Calculated properties

DFT-r2SCAN run on Hf3C2O (C2/m) finished: V/N = 12.3 Å3/atom
DFT-r2SCAN run on Au5Cu6Pt (Immm) finished: mean Pt Bader volume = 17.8 Å3, mean Cu Bader volume = 10.9 Å3, mean Au Bader volume = 17.7 Å3
DFT-r2SCAN run on Hf4Si2CN (P-3m1) finished: basal-plane ρe-ph at room temperature = 20.52 uOhm cm, phonon-limited resistivity along the c axis at room temperature = 32.01 uOhm cm, λ = 0.607, conduction-electron mean free path at room temperature = 5.516 nm
DFT-r2SCAN run on MnV2Ti2 (I4/mmm) finished: heat of formation = -0.01 eV per atom
DFT-r2SCAN run on barium platinate (BaPtO3) (P63mc), (10-10) facet, outermost layer Ba, subsurface O finished: surface energy γ = 0.53 J/m²
DFT-r2SCAN run on Au5Y4Ca (P4/mmm) (remark: metallic, and in good metals electrons carry most of the heat) finished: B/G ratio = 2.65, compressional wave velocity = 3.54 km/s, transverse speed of sound = 1.77 km/s, average sound speed v_avg = 1.99 km/s, ΘD = 208 K, lower limit of lattice thermal conductivity = 0.48 W/mK
r2SCAN + SOC run on Al2NiCr (P4/mmm) finished: Ni orbital moment for magnetization along the c axis = 0.011 μB, orbital magnetic moment of nickel with spins along the a axis = 0.024 μB
HISS run on CoSnCl5F (P1), at 2 GPa finished: calculated band-gap energy = 4.45 eV